Ag2InGaSe4 (I-4), Ag vacancy, site 2c at 0 0.5 0.25, in the growth that favours it most
functional: r2SCAN+rVV10 with HSE06 band edges
formation energy with Fermi level at valence band top (charge 0): 0.72 eV
formation energy with Fermi level at valence band top (charge -1): 0.77 eV

cinnabar-type mercury(II) selenide, Co substituting for Hg (Co_Hg), under the most favorable growth conditions for the defect
functional: r2SCAN+rVV10 with HSE06 band edges
remark: further charges may be stable
formation energy with Fermi level at valence band top (charge +3): 1.07 eV
formation energy with Fermi level at valence band top (charge +2): 0.58 eV
formation energy with Fermi level at valence band top (charge +1): 0.40 eV
formation energy with Fermi level at valence band top (charge 0): 0.55 eV
formation energy with Fermi level at valence band top (charge -1): 1.93 eV

NaErO2 (C2/c), Na on Er's site, site 4e at 0 0.31 0.25, in the growth that favours it most
functional: r2SCAN with HSE06 band edges
remark: further charges may be stable
formation energy with Fermi level at valence band top (charge -1): 2.76 eV
formation energy with Fermi level at valence band top (charge -2): 4.37 eV

LaZnSbO (P4/nmm, #129), Al substituting for Zn (Al_Zn), under the most favorable growth conditions for the defect
functional: r2SCAN with HSE06 band edges
formation energy with Fermi level at valence band top (charge +1): 1.16 eV
formation energy with Fermi level at valence band top (charge 0): 1.74 eV

ordered Mg0.5Hg0.5Se (P-4m2, #115), Se antisite on the Hg site (Se_Hg), under the most favorable growth conditions for the defect
functional: r2SCAN+rVV10 with HSE06 band edges
formation energy with Fermi level at valence band top (charge +2): 0.64 eV
formation energy with Fermi level at valence band top (charge +1): 0.99 eV
formation energy with Fermi level at valence band top (charge 0): 1.52 eV
formation energy with Fermi level at valence band top (charge -1): 3.03 eV
formation energy with Fermi level at valence band top (charge -2): 4.31 eV

BaLa2O4 (Pnma, #62), Mg substituting for La (Mg_La), 4c site (0.07, 0.25, 0.89), most favorable growth conditions for this defect
functional: r2SCAN with HSE06 band edges
remark: further charges may be stable
formation energy with Fermi level at valence band top (charge +1): 1.56 eV
formation energy with Fermi level at valence band top (charge -1): 3.32 eV

tetragonal perovskite lead(II) titanate, Pb vacancy (V_Pb), under the most favorable growth conditions for the defect
functional: r2SCAN with HSE06 band edges
remark: further charges may be stable
formation energy with Fermi level at valence band top (charge +2): 3.01 eV
formation energy with Fermi level at valence band top (charge 0): 3.20 eV
formation energy with Fermi level at valence band top (charge -2): 3.41 eV

Y4N2S3 (Pnnm, #58), C substituting for N (C_N), under the most favorable growth conditions for the defect
functional: r2SCAN with HSE06 band edges
formation energy with Fermi level at valence band top (charge +3): -2.12 eV
formation energy with Fermi level at valence band top (charge -1): 3.79 eV

In6WO12 (R-3, #148), O vacancy (V_O), Wyckoff site 18f, x = 0.02, y = 0.18, z = 0.88, optimal growth conditions for forming this defect
functional: r2SCAN with HSE06 band edges
remark: further charges may be stable
formation energy with Fermi level at valence band top (charge +2): -4.58 eV
formation energy with Fermi level at valence band top (charge +1): -1.30 eV
formation energy with Fermi level at valence band top (charge 0): 2.36 eV

YAlF6 (Fm-3m, #225), F vacancy (V_F), under the most favorable growth conditions for the defect
functional: r2SCAN with HSE06 band edges
formation energy with Fermi level at valence band top (charge +1): -5.15 eV
formation energy with Fermi level at valence band top (charge 0): 1.93 eV
formation energy with Fermi level at valence band top (charge -1): 10.19 eV
formation energy with Fermi level at valence band top (charge -2): 20.40 eV

Cu2Ga2Se3S (C2, #5), F substituting for S (F_S), under the most favorable growth conditions for the defect
functional: r2SCAN with HSE06 band edges
formation energy with Fermi level at valence band top (charge +1): 0.81 eV
formation energy with Fermi level at valence band top (charge 0): 2.19 eV
formation energy with Fermi level at valence band top (charge -1): 2.99 eV

SrMg3SiN4 (I4_1/a, #88), Li substituting for Sr (Li_Sr), under the most favorable growth conditions for the defect
functional: r2SCAN with HSE06 band edges
remark: further charges may be stable
formation energy with Fermi level at valence band top (charge 0): 2.04 eV
formation energy with Fermi level at valence band top (charge -1): 2.65 eV

B-Ta2O5 (C2/c), H on O's site, site 8f at 0.11 0.45 0.97, in the growth that favours it most
functional: r2SCAN with HSE06 band edges
remark: further charges may be stable
formation energy with Fermi level at valence band top (charge +1): -2.58 eV
formation energy with Fermi level at valence band top (charge 0): 1.56 eV

AgCuCdSiTe4 (I-4, #82), Sr substituting for Ag (Sr_Ag), under the most favorable growth conditions for the defect
functional: r2SCAN+rVV10 with HSE06 band edges
formation energy with Fermi level at valence band top (charge +1): 1.46 eV
formation energy with Fermi level at valence band top (charge 0): 2.61 eV

ZnMo2O7 (P21), F on O's site, site 2a at 0.25 0.79 0.41, in the growth that favours it most
functional: r2SCAN with HSE06 band edges
formation energy with Fermi level at valence band top (charge +1): -2.23 eV
formation energy with Fermi level at valence band top (charge 0): 1.28 eV
formation energy with Fermi level at valence band top (charge -1): 5.88 eV

hexagonal cadmium(II) telluride, Cd antisite on the Te site (Cd_Te), under the most favorable growth conditions for the defect
functional: r2SCAN+rVV10 with HSE06 band edges
formation energy with Fermi level at valence band top (charge +2): 0.47 eV
formation energy with Fermi level at valence band top (charge +1): 1.32 eV
formation energy with Fermi level at valence band top (charge 0): 2.19 eV
formation energy with Fermi level at valence band top (charge -1): 3.64 eV
formation energy with Fermi level at valence band top (charge -2): 5.57 eV

ordered GaSb0.5P0.5 (I-42d, #122), C substituting for P (C_P), under the most favorable growth conditions for the defect
functional: r2SCAN with HSE06 band edges
formation energy with Fermi level at valence band top (charge 0): 2.03 eV
formation energy with Fermi level at valence band top (charge -1): 2.05 eV

C8H14ClGaN6S2 (P-1, #2), Ga vacancy (V_Ga), in equilibrium with the host's decomposition products
functional: r2SCAN+rVV10 with HSE06 band edges
formation energy with Fermi level at valence band top (charge 0): 3.59 eV
formation energy with Fermi level at valence band top (charge -1): 4.38 eV

skutterudite CoAs3 (Im-3), As vacancy, in the growth that favours it most
functional: r2SCAN with HSE06 band edges
remark: further charges may be stable
formation energy with Fermi level at valence band top (charge -1): 2.65 eV

ZnPt3O6 (Cmmm, #65), N substituting for O (N_O), 8p position, fractional coordinates 0.21, 0.37, 0, host decomposition products as atomic reservoirs
functional: r2SCAN with HSE06 band edges
remark: further charges may be stable
formation energy with Fermi level at valence band top (charge 0): 2.38 eV
formation energy with Fermi level at valence band top (charge -1): 2.60 eV

Sr3ZnPdO6 (R-3c), interstitial H, in the growth that favours it most
functional: r2SCAN with HSE06 band edges
formation energy with Fermi level at valence band top (charge +1): -0.75 eV
formation energy with Fermi level at valence band top (charge 0): 1.72 eV
formation energy with Fermi level at valence band top (charge -1): 4.71 eV

Bi2Te3 (C2/m), interstitial Bi, in the growth that favours it most
functional: r2SCAN+rVV10 with HSE06 band edges
remark: further charges may be stable; From another starting structure this defect rearranged the whole cell, so a lower form exists, its energies are upper limits, and its levels may be wrong
formation energy with Fermi level at valence band top (charge +3): -0.20 eV
formation energy with Fermi level at valence band top (charge +1): 0.68 eV
formation energy with Fermi level at valence band top (charge 0): 1.22 eV

ordered GeSe0.5S0.5 (Pmc2_1, #26), S antisite on the Se site (S_Se), under the most favorable growth conditions for the defect
functional: r2SCAN+rVV10 with HSE06 band edges
formation energy with Fermi level at valence band top (charge 0): -0.10 eV

Na3Cd2AsO6 (C2/m, #12), Li substituting for Cd (Li_Cd), under the most favorable growth conditions for the defect
functional: r2SCAN with HSE06 band edges
remark: further charges may be stable
formation energy with Fermi level at valence band top (charge +1): 1.43 eV
formation energy with Fermi level at valence band top (charge -1): 2.04 eV

Cu2HgSnSeS3 (Cm, #8), Mg substituting for Cu (Mg_Cu), under the most favorable growth conditions for the defect
functional: r2SCAN with HSE06 band edges
remark: further charges may be stable
formation energy with Fermi level at valence band top (charge +1): -0.09 eV
formation energy with Fermi level at valence band top (charge 0): 0.53 eV

CaMgSi2O6 (calcium magnesium disilicate) (C2/c, #15), H in an interstitial position (H_i), under the most favorable growth conditions for the defect
functional: r2SCAN with HSE06 band edges
formation energy with Fermi level at valence band top (charge +1): -1.98 eV
formation energy with Fermi level at valence band top (charge -1): 5.89 eV

NaYRuH6 (F-43m, #216), H vacancy (V_H), under the most favorable growth conditions for the defect
functional: r2SCAN with HSE06 band edges
formation energy with Fermi level at valence band top (charge +1): -1.04 eV
formation energy with Fermi level at valence band top (charge 0): 0.83 eV
formation energy with Fermi level at valence band top (charge -1): 4.07 eV

HTeO3 (Pna21), O vacancy, site 4a at 0.15 0.84 0.22, in equilibrium with the phases into which the crystal would decompose
functional: r2SCAN+rVV10 with HSE06 band edges
remark: further charges may be stable
formation energy with Fermi level at valence band top (charge +2): -0.70 eV
formation energy with Fermi level at valence band top (charge +1): -0.08 eV
formation energy with Fermi level at valence band top (charge 0): 0.54 eV

Ba(OH)Br (Pnma), Br on O's site, in the growth that favours it most
functional: r2SCAN with HSE06 band edges
formation energy with Fermi level at valence band top (charge -1): 6.46 eV

Cs2LiScCl6 (R-3m, #166), Gd substituting for Li (Gd_Li), under the most favorable growth conditions for the defect
functional: r2SCAN+rVV10 with HSE06 band edges
remark: further charges may be stable
formation energy with Fermi level at valence band top (charge +2): -7.77 eV
formation energy with Fermi level at valence band top (charge +1): -4.14 eV
formation energy with Fermi level at valence band top (charge 0): 0.53 eV

Ag2MgSnS4 (P-42m, #111), S vacancy (V_S), under the most favorable growth conditions for the defect
functional: r2SCAN with HSE06 band edges
formation energy with Fermi level at valence band top (charge +2): 0.80 eV
formation energy with Fermi level at valence band top (charge 0): 1.68 eV

SrY2Si3O10 (P-1, #2), F substituting for O (F_O), 2i site, fractional coordinates 0.03, 0.71, 0.04, growth regime where this defect forms most readily
functional: r2SCAN with HSE06 band edges
formation energy with Fermi level at valence band top (charge +1): -3.31 eV
formation energy with Fermi level at valence band top (charge 0): 2.47 eV
formation energy with Fermi level at valence band top (charge -1): 7.64 eV